First-principles data

Hg2TaBr5 (space group I4mm) by r²SCAN+rVV10 -> energy above hull 111 meV/atom, cohesive energy 2.83 eV/atom, density 6.22 g/cm³, formation energy with spin-orbit coupling -0.659 eV/atom
sodium aluminum hexahydride (space group Fm-3m) by r²SCAN -> energy above hull 34 meV/atom, cohesive energy 2.31 eV/atom, density 1.49 g/cm³ [experimental value: Na3AlH6 (P21/c): density 1.45 g/cm³]
K3Sc(IO3)6 (space group P-1) by r²SCAN -> energy above hull 0.0 meV/atom, cohesive energy 3.35 eV/atom, density 4.31 g/cm³, formation energy with spin-orbit coupling -1.011 eV/atom
Ba3GaBi3 (space group Cmce) by r²SCAN+rVV10 -> energy above hull 0.0 meV/atom, cohesive energy 3.46 eV/atom, density 6.56 g/cm³, formation energy with spin-orbit coupling -0.979 eV/atom
KZn(BH4)Cl2 (space group P21/m) by r²SCAN -> energy above hull 25 meV/atom, cohesive energy 3.05 eV/atom, density 2.03 g/cm³
Ag5CuF8 (space group I-4) by r²SCAN+U -> energy above hull 15 meV/atom, density 6.86 g/cm³
monoclinic strontium cobalt tungstate by r²SCAN+U -> energy above hull 0.0 meV/atom, density 6.83 g/cm³
K2TlUCl6 (space group C2/m) by r²SCAN+U -> energy above hull 63 meV/atom, density 3.49 g/cm³
geikielite (MgTiO3) (space group R-3) by r²SCAN -> energy above hull 0.0 meV/atom, cohesive energy 6.22 eV/atom, density 3.90 g/cm³ [experimental value: density 3.85 g/cm³ (hexagonal, 298 K)]
lanthanum dititanate (space group C2/m) by r²SCAN -> energy above hull 88 meV/atom, cohesive energy 6.93 eV/atom, density 4.44 g/cm³ [experimental value: La2Ti2O7 (P21): density 5.6 g/cm³]
Na2MgSiO4 (space group Pc) by r²SCAN -> energy above hull 0.0 meV/atom, cohesive energy 5.16 eV/atom, density 2.68 g/cm³
C15H13ClN2O2 (space group P-1) by r²SCAN+rVV10 -> energy above hull 284 meV/atom, cohesive energy 5.03 eV/atom, density 1.50 g/cm³
ordered InAs0.5P0.5 (space group P-4m2) by r²SCAN+rVV10 -> energy above hull 5 meV/atom, cohesive energy 3.33 eV/atom, density 5.20 g/cm³
Ba(IO3)2·H2O (space group C2/c) by r²SCAN -> energy above hull 0.0 meV/atom, cohesive energy 3.54 eV/atom, density 4.66 g/cm³, formation energy with spin-orbit coupling -1.105 eV/atom [experimental value: density 4.657 g/cm³ (monoclinic, 291 K), formation enthalpy -316 kcal/mol for Ba(IO3)2(H2O) (298 K)]
LiInNpBr6 (space group P-31c) by r²SCAN+U -> energy above hull 114 meV/atom, density 4.44 g/cm³
C6H16F6N2OTi (space group P-1) by r²SCAN+rVV10 -> energy above hull 117 meV/atom, cohesive energy 4.34 eV/atom, density 1.90 g/cm³
C17H15NO4 (space group P-1) by r²SCAN+rVV10 -> energy above hull 180 meV/atom, cohesive energy 5.17 eV/atom, density 1.47 g/cm³
NaCe2Ag3S6 (space group C2/m) by r²SCAN -> energy above hull 48 meV/atom, cohesive energy 4.17 eV/atom, density 5.20 g/cm³
Cs3NaMnCl6 (space group R-3c) by r²SCAN+U+rVV10 -> energy above hull 4 meV/atom, density 3.35 g/cm³
AuGaS2 (space group Pc) by r²SCAN -> energy above hull 80 meV/atom, cohesive energy 3.51 eV/atom, density 6.19 g/cm³, formation energy with spin-orbit coupling -0.459 eV/atom
Ca3MgSi2O8 (space group C2/c) by r²SCAN -> energy above hull 18 meV/atom, cohesive energy 6.11 eV/atom, density 3.33 g/cm³ [experimental value: Ca3MgSi2O8 (merwinite, P21/c): density 3.33 g/cm³]
Na2MnCr2Se6 (space group C2/m) by r²SCAN -> energy above hull 3 meV/atom, cohesive energy 3.49 eV/atom, density 4.61 g/cm³
CeCuSe2 (space group P21/c) by r²SCAN -> energy above hull 0.0 meV/atom, cohesive energy 4.71 eV/atom, density 6.57 g/cm³
C9H9ClN2O2 (space group P-1) by r²SCAN+rVV10 -> energy above hull 315 meV/atom, cohesive energy 4.84 eV/atom, density 1.62 g/cm³